formula  symmetry  method  result
Al1 Ga1 Y1 Zn2  P2221, #17  r2SCAN  unit cell volume (20 atoms) 360.9 Å³; volume per atom 18.04 Å³
Nb2 S3 Se1  P-6m2, #187  PBE+D3(BJ)  volume of the conventional unit cell 231.3 Å³; number of formula units Z 2
Bi1 K1 Pt3 S2  R-3m, #166  r²SCAN+rVV10  unit cell volume (hexagonal axes, Z = 3) 501.3 Å³
In2 Ta1 Ti3  P-3m1, #164  r2SCAN  unit cell volume 109.6 Å³; number of atoms in the cell 6; volume per atom 18.26 Å³
Ba2 O5 Rb1 Ta1  Immm, #71  PBEsol  unit cell volume (Z = 2) 314.3 Å³; volume per atom 17.46 Å³
Mg3ZrO5  Pc  r2SCAN  cell volume (72 atoms) 763.9 Å³
Ba6Mn5O15  R32  r²SCAN+U  unit cell volume (hexagonal axes) 1130 Å³; number of atoms in the cell 78; volume per atom 14.49 Å³
Br1 Cl3 Pb1 Sr1  Pmm2, #25  AM05  volume of the conventional unit cell (6 atoms) 176.3 Å³; volume per atom 29.39 Å³
InAlN2  P3m1  PBE  volume of the unit cell (4 atoms) 52.97 Å³
BN (boron nitride)  F-43m, #216  r2SCAN  conventional cell volume 47.17 Å³; number of formula units Z 4
Au1 O2 Sb1  P63/mmc, #194  optB88-vdW  conventional cell volume (8 atoms) 144.2 Å³; volume per atom 18.03 Å³
Cd3 Sb2  Pn-3m, #224  PET-OMat-S (machine-learned potential)  unit cell volume (Z = 2) 322.8 Å³